compound & symmetry & theory & remark & κL along the c axis at 300 K [W/mK] \\
\hline
Na₅CuSb₂ & R3̄m, No. 166 & DFT (r2SCAN) & doubtful: two programs disagree under PBEsol & 0.789 \\